Task: estimate the r²SCAN result for orthorhombic Fe2PaSc2 (#71).
Answer: bare conduction-electron plasma energy E_p 3.16 eV, minimum principal-axis bare plasma energy ħω_p,min 1.48 eV, lowest plasmon energy 16.16 eV, solar energy absorption of an opaque layer 41 %, VLT (10 nm film) 15 % and bandwidth of hyperbolic dispersion 0.00 eV

Task: estimate the r²SCAN result for tetragonal Ga2Rh2Sr (#139).
Answer: bare conduction-electron plasma energy E_p 2.63 eV, lowest plasmon energy 13.03 eV, −Re(ε)/Im(ε) at a wavelength of 633 nm 0.39, solar energy absorption of an opaque layer 41 %, VLT (10 nm film) 31 % and bandwidth of hyperbolic dispersion 0.00 eV

Task: estimate the r²SCAN result for WP2 (Cmc21).
Answer: bare conduction-electron plasma energy E_p 2.37 eV, minimum principal-axis bare plasma energy ħω_p,min 2.01 eV, threshold photon energy ħω_ib for interband absorption 0.60 eV, solar energy absorption of an opaque layer 54 %, VLT (10 nm film) 22 % and bandwidth of hyperbolic dispersion 0.04 eV

Task: estimate the r²SCAN result for tetragonal C2CrLaMn (#119).
Answer: bare conduction-electron plasma energy E_p 2.94 eV, minimum principal-axis bare plasma energy ħω_p,min 1.64 eV, lowest plasmon energy 12.19 eV, −Re(ε)/Im(ε) at a wavelength of 633 nm 0.04, solar energy absorption of an opaque layer 47 % and VLT (10 nm film) 30 %